| Crystal | Space group | Functional | Result |
|---|---|---|---|
| In₂AlP₂As | P3̄m1 | PET-MAD-S 1.6 (machine-learned potential) | volume of the conventional unit cell 118.8 Å³; number of atoms in the cell 6 |
| ScBiV₂O₈ | I4̄m2 | DFT (PBEsol) | volume of the conventional unit cell 310.7 Å³; number of atoms in the cell 24; volume per atom 12.95 Å³ |
| Cs₂CuNbS₄ | Fddd | r2SCAN meta-GGA | volume of the conventional unit cell 2005 Å³; number of formula units Z 8 |
| Sr₂FeCoO₆ | Fm3̄m | DFT-LDA | volume of the conventional unit cell (Z = 4) 417.5 Å³ |
| PbSi₂O₆ | P3̄1m | r2SCAN+rVV10 | volume of the conventional unit cell (Z = 1) 86.76 Å³ |
| Y2Si2O7 | P21/m | DFT (PBEsol) | volume of the conventional unit cell (Z = 2) 280.3 Å³ |
| TaMoSe₄ | P6̄m2 | optB86b-vdW | volume of the conventional unit cell 127.9 Å³; number of formula units Z 1 |
| geikielite (MgTiO₃) | R3̄ | DFT (PBE) | volume of the conventional unit cell (hexagonal axes) 316.1 Å³; number of formula units Z 6; volume per atom 10.54 Å³ |